Calculated properties

1. YCu2Zn3 (space group P6/mmm): DFT-HSE06 calculated band gap 0.0 eV